Simulation summary

NbWMo2 [Fm-3m] by r2SCAN => cell volume 258.7 Å³, number of formula units Z 4, volume per atom 16.17 Å³
ordered Sn0.125Ge0.125Si0.75O2 [No. 12] by r2SCAN => volume of the conventional unit cell 407.2 Å³, number of atoms in the cell 48
LiZrNO [Pmmn] by r2SCAN+D3(BJ) => unit cell volume 86.04 Å³, number of atoms in the cell 8
La2MgN3 [Immm] by HSE06 => unit cell volume 191.4 Å³, number of atoms in the cell 12
Zr3Te [Pm-3n] by PET-OMAD-S (machine-learned potential) => unit cell volume (8 atoms) 169.3 Å³
Mn5Ni [No. 38] by r2SCAN => unit cell volume (Z = 2) 160.9 Å³
Ca9Fe2N8 [No. 12] by r2SCAN => volume of the conventional unit cell (Z = 2) 651.7 Å³
TiAsTe4 [Cm] by r2SCAN+D4 => unit cell volume 669.8 Å³, number of formula units Z 4
Cu2TeBr6 [R-3] by vdW-DF-cx => unit cell volume (hexagonal axes) 713.5 Å³, number of atoms in the cell 27, volume per atom 26.42 Å³
WTiC2 [No. 156] by PBE => volume of the conventional unit cell 149.8 Å³, number of formula units Z 3, volume per atom 12.48 Å³
In2TeSe4 [No. 12] by r2SCAN+rVV10 => cell volume V (14 atoms) 401.4 Å³
NiO2 [No. 186] by r2SCAN+D3(BJ) => conventional cell volume (6 atoms) 58.53 Å³
pyrite-type OsSe2 by r2SCAN => unit cell volume 213.4 Å³, number of formula units Z 4
CaCuN [No. 131] by r2SCAN => cell volume (Z = 2) 90.84 Å³
InGe2BiSe5 [No. 156] by rev-vdW-DF2 => unit-cell volume 229.5 Å³, number of atoms in the cell 9, volume per atom 25.50 Å³
Tl2ZnF4 [I4/mmm] by PET-MAD-S 1.6 (machine-learned potential) => unit cell volume (Z = 2) 233.9 Å³
CrTaSe4 [No. 65] by PBE => unit-cell volume (12 atoms) 271.3 Å³, volume per atom 22.60 Å³
Bi2S3 [No. 14] by BEEF-vdW => volume of the conventional unit cell 558.6 Å³, number of atoms in the cell 20, volume per atom 27.93 Å³
Cd6Se2TeS3 [No. 1] by PBEsol => volume of the conventional unit cell 326.8 Å³, number of atoms in the cell 12
Ba3TiS5 [No. 62] by r2SCAN+rVV10 => cell volume 1007 Å³, number of formula units Z 4, volume per atom 27.97 Å³
Fe3Pt2Ni3 [No. 115] by EAM (force field) => volume of the conventional unit cell (8 atoms) 93.24 Å³, volume per atom 11.65 Å³
TeO2 [No. 43] by r2SCAN+rVV10 => volume of the conventional unit cell (24 atoms) 369.4 Å³
Cs2K2Zn4SbP3 [No. 8] by PET-MAD-S 1.6 (machine-learned potential) => volume of the conventional unit cell 668.4 Å³, number of formula units Z 2
Tl2Hg3S4 [No. 15] by PBEsol => unit cell volume 904.7 Å³, number of formula units Z 4, volume per atom 25.13 Å³